First-principles data

| compound | space group | functional | net magnetic moment per formula unit [μB] |
|---|---|---|---|
| LiLaRh₄B₄ | F222 | DFT-PBE | 0.00 |
| FeNi₉Ga₂ | P3̄m1 | DFT-r2SCAN | 7.37 |